[r²SCAN] BiB3S6 (P1, No. 1): bulk modulus = 46 GPa
[r²SCAN] CaY2S4 (Pnma, No. 62): distance to the next valence band = 0.00 eV